First-principles data

At the GGA-PBEsol level, Fe3Ir (No. 194) shows a cell volume (8 atoms) of 87.31 Å³.